Calculated properties

| formula | symmetry | functional | result |
|---|---|---|---|
| trigonal Sc₅S₄Cl₂ | P-3m1 | r²SCAN | modulus of elasticity in shear 22 GPa; Young's modulus 54 GPa |
| tetragonal Al₃GaCu₄La₂ | P-4m2 | r²SCAN | modulus of elasticity in shear 28.5 GPa; Young's modulus 77.2 GPa; transverse contraction ratio 0.36; theoretical density 6.09 g/cm³; K 89.3 GPa |
| olivine-type ZnLi₂Br₄ | - | r²SCAN | modulus of elasticity in shear 11.0 GPa; Young's modulus 28.1 GPa; transverse contraction ratio 0.28; theoretical density 3.82 g/cm³; K 20.6 GPa; universal anisotropy factor A_U 0.40 |
| CaCuAs2 | Pnma | r²SCAN | modulus of elasticity in shear 28 GPa; Young's modulus 73 GPa |
| cubic Cr₃V | Fm-3m | r²SCAN | modulus of elasticity in shear 86 GPa; Young's modulus 206 GPa |
| tetragonal AlCu₇La₂ | P-4m2 | r²SCAN | modulus of elasticity in shear 15.9 GPa; Young's modulus 45.1 GPa; transverse contraction ratio 0.42; theoretical density 7.16 g/cm³; K 91.3 GPa; universal anisotropy factor A_U 3.2 |
| orthorhombic Ag₄YSi₂ | Cmmm | r²SCAN | modulus of elasticity in shear 42.2 GPa; Young's modulus 112 GPa; transverse contraction ratio 0.32; theoretical density 7.57 g/cm³; K 104 GPa; universal anisotropy factor A_U 0.32 |
| MnPt4 | P2/m | r²SCAN | modulus of elasticity in shear 79 GPa; Young's modulus 212 GPa |